First-principles data

1. SiTe2 in P2_1/c: HSE06+D3 magnetic moment per formula unit 0.00 μB
2. Y4SbSe3 in R-3m: r²SCAN magnetic moment per formula unit 0.00 μB
3. TiPd3Zn2 in P4/mmm: vdW-DF-C09 total spin moment 0.05 μB/formula unit
4. Sc2Rh6B in Fm-3m: r²SCAN magnetic moment per formula unit 0.00 μB